Task: estimate the r²SCAN result for LaYNi$_2$B$_2$N$_2$ (P4mm, No. 99).
Answer: CIE 1976 lightness 65, CIE 1976 a* coordinate -1, b* value 4 and colour coordinate C* (CIELAB) 4

Q: What does r²SCAN give for ScMg$_4$Zr (Pmmm, No. 47)?
A: The CIE 1976 lightness is 85, the CIE 1976 a* coordinate is -1, the b* value is 9 and the colour coordinate C* (CIELAB) is 9.

Q: What does r²SCAN give for Ti$_3$Pt$_2$Ga (P4/mmm, No. 123)?
A: The CIE 1976 lightness is 79, the CIE 1976 a* coordinate is 2, the b* value is 3 and the colour coordinate C* (CIELAB) is 4.

Q: What does r²SCAN give for Ba2Au3Ga4Ge (P-4m2)?
A: The CIE 1976 lightness is 81, the CIE 1976 a* coordinate is 0.00, the b* value is 4 and the colour coordinate C* (CIELAB) is 4.

Q: What does r²SCAN give for YbAu3Ga7 (R-3c)?
A: The CIE 1976 lightness is 86, the CIE 1976 a* coordinate is 0.00, the b* value is 1 and the colour coordinate C* (CIELAB) is 1.

Q: What does r²SCAN give for TaNb$_2$Sb (P4$_2$/mmc, No. 131)?
A: The CIE 1976 lightness is 80, the CIE 1976 a* coordinate is -2, the b* value is -1 and the colour coordinate C* (CIELAB) is 2.

Q: What does r2SCAN+rVV10 give for BiScS$_2$ (P2/c, No. 13)?
A: The CIE 1976 lightness is 68, the CIE 1976 a* coordinate is -4, the b* value is 7 and the colour coordinate C* (CIELAB) is 8.

Task: estimate the r²SCAN result for La$_2$Au$_2$Al$_3$ (C2/m, No. 12).
Answer: CIE 1976 lightness 81, CIE 1976 a* coordinate 0.00, b* value 3 and colour coordinate C* (CIELAB) 3

Task: estimate the r²SCAN result for ZrRu3C (Pm-3m).
Answer: CIE 1976 lightness 76, CIE 1976 a* coordinate 1, b* value -6 and colour coordinate C* (CIELAB) 7

Task: estimate the r2SCAN+rVV10 result for YbAgBi (P6$_3$mc, No. 186).
Answer: CIE 1976 lightness 72, CIE 1976 a* coordinate 1, b* value -11 and colour coordinate C* (CIELAB) 11

Task: estimate the r²SCAN result for ScW$_3$B$_4$ (Pmm2, No. 25).
Answer: CIE 1976 lightness 79, CIE 1976 a* coordinate 2, b* value 5 and colour coordinate C* (CIELAB) 5

Task: estimate the r²SCAN result for RuRh$_3$ (P4/mmm, No. 123).
Answer: CIE 1976 lightness 92, CIE 1976 a* coordinate -1, b* value 3 and colour coordinate C* (CIELAB) 3

Task: estimate the r2SCAN+rVV10 result for Ba$_2$CaPd$_3$Bi$_4$ (P$\bar{4}$m2, No. 115).
Answer: CIE 1976 lightness 65, CIE 1976 a* coordinate 4, b* value -5 and colour coordinate C* (CIELAB) 7

Task: estimate the r²SCAN result for Y4Ru2CuZn (R-3m).
Answer: CIE 1976 lightness 75, CIE 1976 a* coordinate 2, b* value -1 and colour coordinate C* (CIELAB) 2

Q: What does r²SCAN give for La$_2$PdAu$_3$Si$_4$ (P$\bar{4}$m2, No. 115)?
A: The CIE 1976 lightness is 76, the CIE 1976 a* coordinate is -1, the b* value is -1 and the colour coordinate C* (CIELAB) is 1.

Q: What does r²SCAN give for MoNiP (Pnma)?
A: The CIE 1976 lightness is 76, the CIE 1976 a* coordinate is 1, the b* value is 0.00 and the colour coordinate C* (CIELAB) is 1.

Q: What does r²SCAN give for Y$_2$Pt$_3$Si$_5$ (Ibam, No. 72)?
A: The CIE 1976 lightness is 74, the CIE 1976 a* coordinate is 2, the b* value is 0.00 and the colour coordinate C* (CIELAB) is 2.

Q: What does r²SCAN give for ordered Ta$_{2.5}$Nb$_{0.5}$Mo$_2$ (P4/mmm, No. 123)?
A: The CIE 1976 lightness is 77, the CIE 1976 a* coordinate is 3, the b* value is 1 and the colour coordinate C* (CIELAB) is 3.

Q: What does r²SCAN give for Au$_2$MnSn (P4/mmm, No. 123)?
A: The CIE 1976 lightness is 86, the CIE 1976 a* coordinate is 2, the b* value is 3 and the colour coordinate C* (CIELAB) is 3.

Q: What does r2SCAN+rVV10 give for SrZn2Bi2 (P-3m1)?
A: The CIE 1976 lightness is 74, the CIE 1976 a* coordinate is 0.00, the b* value is -6 and the colour coordinate C* (CIELAB) is 6.

Q: What does r²SCAN give for Rh$_2$WO$_6$ (P4$_2$/mnm, No. 136)?
A: The CIE 1976 lightness is 70, the CIE 1976 a* coordinate is -5, the b* value is 5 and the colour coordinate C* (CIELAB) is 7.

Q: What does r2SCAN+rVV10 give for RbKPb2Bi2 (Imm2)?
A: The CIE 1976 lightness is 89, the CIE 1976 a* coordinate is 0.00, the b* value is 3 and the colour coordinate C* (CIELAB) is 4.

Task: estimate the r²SCAN result for Ge$_5$Se$_6$ (C2/m, No. 12).
Answer: CIE 1976 lightness 80, CIE 1976 a* coordinate -2, b* value 1 and colour coordinate C* (CIELAB) 2

Task: estimate the r²SCAN result for YNbAl$_4$ (F$\bar{4}$3m, No. 216).
Answer: CIE 1976 lightness 80, CIE 1976 a* coordinate 0.00, b* value 1 and colour coordinate C* (CIELAB) 1